## C5FeS5 [C2/c, #15], at 6 GPa
rVV10 results
calculated smallest direct gap: 1.368 eV

## ordered AlAs0.75Sb0.25 [R3m, #160], -1% uniaxial strain along [0001]
HSEsol results
calculated smallest direct gap: 1.461 eV
hole mass (harmonic mean over directions): 0.270 m_e

## ordered In0.625Ga0.375Te0.5Se0.5 [Cm, #8], two-dimensional structure, 1 layer
HSE12s results
calculated smallest direct gap: 1.564 eV

## ordered AlI0.5Br0.5 [C2/m, #12]
r2SCAN-L results
calculated smallest direct gap: 0.826 eV